[r2SCAN+rVV10 with HSE06 band edges] I4/mmm Ca2ZnN2(001) on C2/m Sb2AsS2(20-1): valence band step from Sb2AsS2 to Ca2ZnN2 = 0.0225 eV, conduction band step from Sb2AsS2 to Ca2ZnN2 = 1.01 eV
[r2SCAN with spin–orbit coupling] orthorhombic Cs2AsH (space group Cmcm, no. 63): valence-band spin splitting Δv = 0.00 meV, linear spin-splitting coefficient for holes = 0.00 eV Å, conduction-band spin splitting Δc = 0.00 meV, k-linear conduction-band spin-splitting coefficient = 0.00 eV Å
[HSE] rhombohedral Tl2RaO2 (space group R-3m, no. 166): calculated minimum direct energy gap = 2.24 eV, bandgap calculated with spin–orbit coupling (SOC) = 1.90 eV, calculated SOC-corrected minimum direct gap = 2.13 eV
[r²SCAN] cubic Mg4Ir8Al3Si (space group Pm-3m, no. 221): average volume per atom = 13.7 Å³ per atom
[r2SCAN with spin–orbit coupling] trigonal BaMg2Bi2 (space group P-3m1, no. 164) (remark: The undoped crystal's own electrons and holes change the coefficient by 10 μV/K or more up to 10¹⁸ per cm³ at 600 K and up to 10¹⁹ at 900 K, and the second set's often at heavier doping and lower temperature too. Those values hang on the gap, and on giving electrons and holes the same relaxation time. r2SCAN usually makes a gap too narrow. HSE06 gives these bands a gap of 0.50 eV): Seebeck coefficient S of the undoped material at 600 K = -19 uV/K, Seebeck coefficient S of the undoped material at 900 K = -29 uV/K
[r2SCAN+D3(BJ)] monoclinic ZnHg3P8 (space group C2/m, no. 12): average volume per atom = 20.0 Å³ per atom
[r²SCAN] orthorhombic Hf2InB2 (space group Cmmm, no. 65): ε2^inter(3 eV) = 19, ε2^inter(5 eV) = 9.5
[r2SCAN+rVV10] KTlGeSe3 (space group C2/m): Vzz at the K nucleus = 1.36 ×10²¹ V/m², electric field gradient asymmetry η at the potassium nucleus = 0.39, magnitude of e²qQ/h at the K site = 1.98 MHz, highest K NQR frequency = 1.02 MHz, Vzz at the Tl nucleus = -9.22 ×10²¹ V/m², electric field gradient asymmetry η at the thallium nucleus = 0.32